Q: What does DFT (PBEsol) give for InGaZnO4 (IGZO) [#160]?
A: The volume of the conventional unit cell (hexagonal axes) is 245.0 Å³ and the number of formula units Z is 3.